Computed values

| Compound | Space group | Method | Remark | Result |
|---|---|---|---|---|
| intermetallic LaCeY$_6$Ag$_4$ | I4/mmm, #139 | PBEsol+SOC | another spin order may be lower | total spin moment 1.16 μB per formula unit |
| MoZr$_2$Se$_3$Te$_3$ | Cm, #8 | rVV10 | not the ground state | magnetic moment per formula unit 2.00 μB |
| Lu$_2$Rh$_2$O$_7$ pyrochlore | - | DFT-r2SCAN | - | net magnetic moment 2.00 μB per formula unit |
| yttrium indium sulfide Y$_8$InS$_4$ | I4/m, #87 | DFT-r2SCAN | - | magnetic moment per formula unit 0.00 μB |
| potassium hexafluorobismuthate(V) | P4$_2$/mcm, #132 | DFT-r2SCAN | - | total spin moment 0.00 μB/formula unit |
| KOH·4H$_2$O | Cmm2, #35 | r²SCAN+rVV10 | - | net magnetic moment 0.00 μB/formula unit |
| niobium aluminum carbide Nb$_4$AlC$_2$ | Cmcm, #63 | DFT-r2SCAN | - | total magnetic moment 0.00 μB per formula unit |
| intermetallic MnCo$_2$Bi | Immm, #71 | DFT-PBEsol | another spin order may be lower | net magnetic moment per formula unit 6.0 μB |
| iron telluride FeTe$_5$ | C2/m, #12 | DFT-HSE06 | doubtful | magnetic moment 0.00 μB per formula unit |
| aluminum molybdenum oxide Al$_2$MoO$_6$ | P4$_2$/mnm, #136 | DFT-r2SCAN | - | net moment 0.00 μB per formula unit |
| sodium yttrium chromium sulfide Na$_4$Y$_3$CrS$_8$ | R$\bar{3}$m, #166 | DFT-r2SCAN | - | total spin moment per formula unit 0.00 μB |
| magnesium manganese oxide MgMnO$_2$ | C2/m, #12 | r²SCAN+U | - | net magnetic moment per formula unit 0.00 μB |
| LiAcSiO$_4$ | I$\bar{4}$, #82 | DFT-HSE06 | - | total magnetic moment per formula unit 0.00 μB |
| intermetallic Sc$_2$TiCo$_2$ | I4/mmm, #139 | DFT-PBE | - | total magnetic moment 0.00 μB per formula unit |
| Cs$_2$NaSbBr$_6$ | Fm$\bar{3}$m, #225 | r²SCAN+rVV10 | - | magnetic moment per formula unit 0.00 μB |
| zirconium ruthenium telluride ZrRuTe | F$\bar{4}$3m, #216 | DFT-r2SCAN | - | net moment 0.00 μB/formula unit |